Simulation summary

rock-salt SrO (space group Fm-3m), -1% biaxial strain in the (001) plane by GW (G₀W₀@PBE) → calculated band gap 4.89 eV [observed: unstrained SrO (Fm-3m): band gap = 5.8 eV]
SrCaInN (space group No. 63) by DFT-PBEsol → net moment 0.00 μB per atom
RbSbF$_6$ (space group No. 148) by DFT (r2SCAN) → Fröhlich coupling α of the electrons 6.32, mean energy of the longitudinal polar phonons 28 meV, electronic permittivity behind the polarons 2.01, static permittivity behind the polarons 4.9
Mn$_3$Ti$_5$O$_{12}$ (space group No. 1) by r²SCAN+U → energy of formation -2.88 eV per atom